Calculations on the point defect H_i in Sr2RhTaO6 (space group I4/m) with r2SCAN with HSE06 band edges yield a no-phonon line energy for hole trapping by the defect in charge state 0 of 2.45 eV, a reorganization energy for hole capture by the q = 0 defect of 0.85 eV, an average phonon energy ⟨ħω⟩ for hole trapping at a defect of charge 0 of 72 meV, a lower-bound estimate of the Huang–Rhys parameter S for hole trapping in charge state 0 of 11.8, a classical nonradiative hole-trapping barrier (defect charge 0 before capture) of 0.75 eV and a luminescence band maximum for radiative capture of a hole by the defect with charge 0 of 1.59 eV.

With r²SCAN, we obtain for double perovskite strontium magnesium molybdate (space group P21/c) a NN Mo–O separation of 1.91 angstrom, a NN Mg–O separation of 2.06 angstrom and a NN Sr–O separation of 2.55 angstrom.

Calculations on NbPdAu (space group Pnma) with r²SCAN yield a D(EF) of 0.51 per eV per atom.

Calculations on HfGe2Si (space group I-42d) with HSE yield an atomic volume of 18.2 A^3/atom.

Calculations on HfZr3Co4Fe4In4 (space group P-43m) with GGA-PBEsol yield a formation enthalpy of -0.20 eV per atom.

Calculations on MnAlO4 (space group I41md) with r2SCAN+U yield a log-log slope of magnetic moment versus volume of 0.99 and a bulk modulus B of 221 GPa.

With r2SCAN+D3(BJ), we obtain for the (110) face of ZrCu2Zn (space group Fm-3m) (8.7 Å film) a surface energy σ of 2.22 J/m².

With r²SCAN, we obtain for IrPdIn2 (space group P4/mmm) a L* of 74, a CIELAB a* (+ red, − green) of 0.00, a b* of 3 and a C* (CIELAB color) of 3.

In experiments on Y2S3 (P21/m), the formation enthalpy is -1180 kJ/mol (298 K). With r²SCAN, we obtain for Y2S3 (yttrium sulfide) (space group Pnma) a formation enthalpy of -2.43 eV per atom.

Calculations on Y4Ni3Sn (space group Pmm2) with r²SCAN (remark: metallic, and in good metals electrons carry most of the heat) yield a B/G ratio of 3.81, a longitudinal sound velocity of 4.04 km/s, a transverse speed of sound of 1.78 km/s, a mean sound speed of 2.01 km/s, a Debye characteristic temperature of 213 K and a minimum phonon thermal conductivity of 0.54 W m⁻¹ K⁻¹.

With r²SCAN, we obtain for Sc2Rh3Zn (space group P-3m1) a net magnetization of 0.00 μB/atom.

With r²SCAN, we obtain for Au3ZnAl2 (space group P4/mmm) (on the lattice of Ni3ZnAl2) (remark: doubtful) a phonon-limited basal-plane resistivity at 300 K of 5.557 μΩ·cm, a c-axis electron-phonon resistivity at 300 K of 6.734 μΩ·cm, an electron-phonon coupling parameter of 0.377 and a mean free path of electrons at 300 K of 22.70 nm.